Computed values

Q: What does DFT-r2SCAN give for Zn2Ag3Mg2 (C2/m)?
A: The quadrupole coupling size (Zn) is 1.95 MHz and the highest NQR line (Zn) is 0.527 MHz.

Task: estimate the DFT-r2SCAN result for Mg4BiSbN (Cmcm).
Answer: quadrupole coupling size (Sb) 46.3 MHz, highest NQR line (Sb) 13.0 MHz, field gradient Vzz (N) -0.18 ×10²¹ V/m², field gradient's asymmetry (N) 0.16, quadrupole coupling size (N) 0.090 MHz and highest NQR line (N) 0.071 MHz

Q: What does DFT-r2SCAN give for Ga3CuLa2 (P-6m2)?
A: The quadrupole coupling size (Cu) is 45.6 MHz and the highest NQR line (Cu) is 22.8 MHz.

Task: estimate the r2SCAN+U+rVV10 result for CrIn2LiBr6 (P21/c).
Answer: quadrupole coupling size (In) 34.9 MHz, highest NQR line (In) 5.62 MHz, field gradient Vzz (Cr) -0.165 ×10²¹ V/m², field gradient's asymmetry (Cr) 0.95, quadrupole coupling size (Cr) 0.597 MHz and highest NQR line (Cr) 0.340 MHz

Task: estimate the r2SCAN+rVV10 result for KScP2Se7 (C2).
Answer: quadrupole coupling size (Sc) 7.35 MHz, highest NQR line (Sc) 1.57 MHz, field gradient Vzz (P) 2.74 ×10²¹ V/m² and field gradient's asymmetry (P) 0.18

Q: What does DFT-r2SCAN give for Na2HgHF6 (Pnnm)?
A: The quadrupole coupling size (H) is 0.046 MHz and the highest NQR line (H) is 0.035 MHz.

Task: estimate the r2SCAN+rVV10 result for TcCl2F5 (P-1).
Answer: quadrupole coupling size (Cl) 107 MHz and highest NQR line (Cl) 53.7 MHz

Task: estimate the DFT-r2SCAN result for RuMgLa2C (P4/mmm).
Answer: quadrupole coupling size (Mg) 4.15 MHz, highest NQR line (Mg) 1.24 MHz, field gradient Vzz (Ru) -24.8 ×10²¹ V/m², field gradient's asymmetry (Ru) 0.00, quadrupole coupling size (Ru) 276 MHz and highest NQR line (Ru) 82.8 MHz

Q: What does DFT-r2SCAN give for GaZnCu4TiSc (P4/mmm)?
A: The quadrupole coupling size (Ti) is 6.97 MHz, the highest NQR line (Ti) is 1.49 MHz, the field gradient Vzz (Cu) is -0.80 ×10²¹ V/m², the field gradient's asymmetry (Cu) is 0.76, the quadrupole coupling size (Cu) is 4.25 MHz and the highest NQR line (Cu) is 2.32 MHz.

Q: What does DFT-r2SCAN give for Zn2Sr3O4Cl2 (I4/mmm)?
A: The quadrupole coupling size (O) is 4.23 MHz, the highest NQR line (O) is 1.19 MHz, the field gradient Vzz (Cl) is 1.85 ×10²¹ V/m², the field gradient's asymmetry (Cl) is 0.00, the quadrupole coupling size (Cl) is 3.65 MHz and the highest NQR line (Cl) is 1.82 MHz.

Task: estimate the DFT-r2SCAN result for KLiSO4 (P31c).
Answer: quadrupole coupling size (Li) 0.051 MHz, highest NQR line (Li) 0.026 MHz, field gradient Vzz (S) 0.34 ×10²¹ V/m², field gradient's asymmetry (S) 0.00, quadrupole coupling size (S) 0.564 MHz and highest NQR line (S) 0.282 MHz

Q: What does DFT-r2SCAN give for Pd4BaSi2 (P42/mnm)?
A: The quadrupole coupling size (Pd) is 64.3 MHz, the highest NQR line (Pd) is 18.0 MHz, the field gradient Vzz (Si) is 1.68 ×10²¹ V/m² and the field gradient's asymmetry (Si) is 0.53.

Q: What does r2SCAN+U give for CrNiSbO6 (P42nm)?
A: The quadrupole coupling size (Cr) is 21.7 MHz, the highest NQR line (Cr) is 11.8 MHz, the field gradient Vzz (Sb) is -6.63 ×10²¹ V/m², the field gradient's asymmetry (Sb) is 1, the quadrupole coupling size (Sb) is 87.0 MHz and the highest NQR line (Sb) is 23.0 MHz.

Q: What does DFT-r2SCAN give for SrMgZn2In (Imm2)?
A: The quadrupole coupling size (Mg) is 4.93 MHz, the highest NQR line (Mg) is 1.38 MHz, the field gradient Vzz (In) is 10.7 ×10²¹ V/m², the field gradient's asymmetry (In) is 0.02, the quadrupole coupling size (In) is 200 MHz and the highest NQR line (In) is 33.4 MHz.

Task: estimate the DFT-r2SCAN result for MnSc2GeC (P4/mmm).
Answer: quadrupole coupling size (Mn) 128 MHz, highest NQR line (Mn) 38.3 MHz, field gradient Vzz (Ge) -6.27 ×10²¹ V/m², field gradient's asymmetry (Ge) 0.19, quadrupole coupling size (Ge) 29.7 MHz and highest NQR line (Ge) 4.93 MHz

Q: What does DFT-r2SCAN give for Cu2SrBSe4 (I-42m)?
A: The quadrupole coupling size (Cu) is 6.04 MHz, the highest NQR line (Cu) is 3.02 MHz, the field gradient Vzz (B) is 0.15 ×10²¹ V/m², the field gradient's asymmetry (B) is 0.00, the quadrupole coupling size (B) is 0.148 MHz and the highest NQR line (B) is 0.074 MHz.

Q: What does DFT-r2SCAN give for Pt8PdNi2 (C2/m)?
A: The quadrupole coupling size (Pd) is 27.9 MHz and the highest NQR line (Pd) is 7.99 MHz.

Task: estimate the DFT-r2SCAN result for Ba2ReO5(OH) (Cm).
Answer: quadrupole coupling size (Re) 2046 MHz, highest NQR line (Re) 612 MHz, field gradient Vzz (H) 4.07 ×10²¹ V/m², field gradient's asymmetry (H) 0.01, quadrupole coupling size (H) 0.281 MHz and highest NQR line (H) 0.212 MHz

Task: estimate the r2SCAN+U result for lithium titanium pyrophosphate (LiTiP2O7) (P21).
Answer: quadrupole coupling size (Ti) 44.8 MHz and highest NQR line (Ti) 9.53 MHz

Q: What does DFT-r2SCAN give for NiLu (Pnma)?
A: The quadrupole coupling size (Ni) is 11.3 MHz and the highest NQR line (Ni) is 6.12 MHz.

Q: What does DFT-r2SCAN give for TiHfCSe (P-3m1)?
A: The quadrupole coupling size (Ti) is 8.41 MHz, the highest NQR line (Ti) is 1.80 MHz, the field gradient Vzz (Se) is 7.85 ×10²¹ V/m² and the field gradient's asymmetry (Se) is 0.00.

Q: What does DFT-r2SCAN give for Ga2Au4MgLa (R-3m)?
A: The quadrupole coupling size (Mg) is 3.66 MHz, the highest NQR line (Mg) is 1.10 MHz, the field gradient Vzz (Ga) is 2.27 ×10²¹ V/m², the field gradient's asymmetry (Ga) is 0.00, the quadrupole coupling size (Ga) is 9.38 MHz and the highest NQR line (Ga) is 4.69 MHz.

Task: estimate the DFT-r2SCAN result for Zn3Rh2NiMg3 (P-62m).
Answer: quadrupole coupling size (Ni) 2.01 MHz, highest NQR line (Ni) 1.01 MHz, field gradient Vzz (Rh) -6.26 ×10²¹ V/m², field gradient's asymmetry (Rh) 0.00, field gradient Vzz (Zn) 4.40 ×10²¹ V/m² and field gradient's asymmetry (Zn) 0.57

Task: estimate the DFT-r2SCAN result for PtNiCoHf (Pmmm).
Answer: quadrupole coupling size (Co) 34.4 MHz, highest NQR line (Co) 7.17 MHz and field gradient's asymmetry (Ni) 0.75

Task: estimate the DFT-r2SCAN result for RhMgLa (Pnma).
Answer: quadrupole coupling size (Mg) 1.87 MHz, highest NQR line (Mg) 0.535 MHz, field gradient Vzz (Rh) -8.88 ×10²¹ V/m² and field gradient's asymmetry (Rh) 0.19

Q: What does r2SCAN+rVV10 give for VRb4Te4 (P42/nmc)?
A: The quadrupole coupling size (V) is 6.85 MHz, the highest NQR line (V) is 1.47 MHz, the field gradient Vzz (Te) is 9.85 ×10²¹ V/m² and the field gradient's asymmetry (Te) is 0.58.

Task: estimate the r2SCAN+rVV10 result for NbAuCs2S4 (Fddd).
Answer: quadrupole coupling size (Nb) 20.7 MHz, highest NQR line (Nb) 3.22 MHz, field gradient Vzz (S) 7.58 ×10²¹ V/m², field gradient's asymmetry (S) 0.42, quadrupole coupling size (S) 12.7 MHz and highest NQR line (S) 6.54 MHz

Task: estimate the r2SCAN+rVV10 result for C4H8CuF2N2O2 (P21/c).
Answer: quadrupole coupling size (Cu) 115 MHz, highest NQR line (Cu) 58.5 MHz, field gradient Vzz (O) -11.3 ×10²¹ V/m², field gradient's asymmetry (O) 0.68, quadrupole coupling size (O) 6.98 MHz and highest NQR line (O) 1.95 MHz

Q: What does r2SCAN+U give for GaMn3Li2O8 (C2/m)?
A: The quadrupole coupling size (Ga) is 15.9 MHz and the highest NQR line (Ga) is 8.52 MHz.

Q: What does DFT-r2SCAN give for InScRb2O4 (P-3m1)?
A: The quadrupole coupling size (Sc) is 20.3 MHz, the highest NQR line (Sc) is 4.34 MHz, the field gradient Vzz (In) is 5.76 ×10²¹ V/m², the field gradient's asymmetry (In) is 0.00, the quadrupole coupling size (In) is 107 MHz and the highest NQR line (In) is 17.9 MHz.

Q: What does DFT-r2SCAN give for GaHf4MgC2 (P-6m2)?
A: The quadrupole coupling size (Ga) is 70.8 MHz, the highest NQR line (Ga) is 35.4 MHz, the field gradient Vzz (C) is 0.27 ×10²¹ V/m² and the field gradient's asymmetry (C) is 0.00.

Q: What does r2SCAN+rVV10 give for ThLiKSe3 (Cmcm)?
A: The quadrupole coupling size (Li) is 0.044 MHz, the highest NQR line (Li) is 0.023 MHz, the field gradient Vzz (Th) is -14.1 ×10²¹ V/m², the field gradient's asymmetry (Th) is 0.95, the quadrupole coupling size (Th) is 1057 MHz and the highest NQR line (Th) is 282 MHz.